Simulation summary

ThTcI (R-3m) / r2SCAN+rVV10 / ΔE_hull 0.0 meV per atom / atomisation energy per atom 5.58 eV per atom / DOS at EF 0.63 per eV per atom / unrenormalised electronic heat capacity coefficient 4.41 mJ/(mol K²) / theoretical density 8.32 g/cc / formation energy with SOC -0.754 eV per atom
LiAgMnI4 (#82) / r2SCAN+U+rVV10 / 50 K vibrational entropy 90.3 J/(mol K) / 100 K vibrational entropy 171.5 J/(mol K) / 200 K vibrational entropy 275.1 J/(mol K) / 298 K vibrational entropy 340.9 J/(mol K) / 600 K vibrational entropy 459.9 J/(mol K) / 1000 K vibrational entropy 548.8 J/(mol K)
LaZn2PN4 (I-42m) / r2SCAN / heat capacity at 50 K and constant volume 23.2 J/(mol K) / heat capacity at 100 K and constant volume 62.4 J/(mol K) / heat capacity at 200 K and constant volume 113.6 J/(mol K) / heat capacity at 298 K and constant volume 144.0 J/(mol K) / heat capacity at 600 K and constant volume 180.0 J/(mol K) / heat capacity at 1000 K and constant volume 192.0 J/(mol K)
ScNiSn (#62) / r2SCAN / heat capacity at 50 K and constant volume 21.9 J/(mol K) / heat capacity at 100 K and constant volume 48.6 J/(mol K) / heat capacity at 200 K and constant volume 66.3 J/(mol K) / heat capacity at 298 K and constant volume 70.8 J/(mol K) / heat capacity at 600 K and constant volume 73.8 J/(mol K) / heat capacity at 1000 K and constant volume 74.4 J/(mol K)
VGa4 (#229) / PBEsol+DMFT / electronic specific heat coefficient 12.575 mJ/(mol K²)
MgZrRh2 (#123) / r2SCAN / ΔE_hull 21 meV per atom / atomisation energy per atom 5.40 eV per atom / DOS at EF 0.15 per eV per atom / unrenormalised electronic heat capacity coefficient 1.44 mJ/(mol K²) / theoretical density 8.29 g/cc
Hf5TaVC3 (#156), at 1.5 GPa / PBEsol+DMFT / electronic specific heat coefficient 36.04 mJ/(mol K²)
Fe2Al3(001) surface (#139), 7.1 Å film / PBEsol+DMFT / electronic specific heat coefficient 10.970 mJ/(mol K²)
SrNb4O8 (#8) / r2SCAN / ΔE_hull 23 meV per atom / atomisation energy per atom 6.72 eV per atom / DOS at EF 0.17 per eV per atom / unrenormalised electronic heat capacity coefficient 5.1 mJ/(mol K²) / theoretical density 5.93 g/cc
La3TiIn12 (#123) / r2SCAN / ΔE_hull 45 meV per atom / atomisation energy per atom 3.29 eV per atom / DOS at EF 0.51 per eV per atom / unrenormalised electronic heat capacity coefficient 19.0 mJ/(mol K²) / theoretical density 7.45 g/cc
La4RhO7 (#12) / r2SCAN / 50 K vibrational entropy 28 J/(mol K) / 100 K vibrational entropy 90 J/(mol K) / 200 K vibrational entropy 211 J/(mol K) / 298 K vibrational entropy 306 J/(mol K) / 600 K vibrational entropy 497 J/(mol K) / 1000 K vibrational entropy 646 J/(mol K)
SrNi2P2 (#129) / r2SCAN / ΔE_hull 63 meV per atom / atomisation energy per atom 4.38 eV per atom / DOS at EF 0.65 per eV per atom / unrenormalised electronic heat capacity coefficient 7.70 mJ/(mol K²) / theoretical density 5.73 g/cc
Ir28Ni56P16 amorphous alloy / r2SCAN (remark: a learned potential made the glass) / vibrational entropy at 300 K 3.82 k_B per atom / zero-point energy 35.9 meV per atom
Ga2Te3 (#9) / r2SCAN / lowest Γ-point phonon frequency excluding acoustic modes (imaginary reported as negative) 40.12 cm⁻¹ / mean linear expansion coefficient α at 300 K 10.33 10⁻⁶/K / Grüneisen parameter at 300 K 0.644 / constant-pressure heat capacity at 300 K 120.85 J/(mol K) / entropy S at T = 298.15 K 212.50 J/(mol K) [lab value: Ga2Te3 (F-43m): linear thermal expansion coefficient = 8.3 10⁻⁶/K (300 K), heat capacity = 129.58 J/(mol K) (298 K), standard entropy = 222.7 J/(mol K) (298 K)]
Rb2NbTe3O12 (#166) / r2SCAN / ΔE_hull 17 meV per atom / atomisation energy per atom 4.36 eV per atom / DOS at EF 0.17 per eV per atom / unrenormalised electronic heat capacity coefficient 7.2 mJ/(mol K²) / theoretical density 5.07 g/cc / formation energy with SOC -1.637 eV per atom
Hf5S8 (#12) / r2SCAN / ΔE_hull 29 meV per atom / atomisation energy per atom 6.01 eV per atom / DOS at EF 0.31 per eV per atom / unrenormalised electronic heat capacity coefficient 9.5 mJ/(mol K²) / theoretical density 7.04 g/cc / formation energy with SOC -1.744 eV per atom